crystal; symmetry; functional; volume of the conventional unit cell (18 atoms) [Å³]; volume per atom [Å³]
tetragonal Rb4HfSe4; I-42m, no. 121; r²SCAN; 895.7; 49.76